DFT results

## monoclinic Y20Si12C (P2/m, monoclinic)
r²SCAN results
electronic density of states at the Fermi level N(EF): 0.52 per eV per atom

## triclinic Sn2Ga4In3 (P-1, triclinic)
r²SCAN results
electronic density of states at the Fermi level N(EF): 0.38 per eV per atom

## cubic Ga3Dy (Pm-3m, cubic)
r²SCAN results
electronic density of states at the Fermi level N(EF): 0.42 per eV per atom

## rhombohedral Cu2Ca2SrSi2 (R-3m, rhombohedral)
r²SCAN results
electronic density of states at the Fermi level N(EF): 0.32 per eV per atom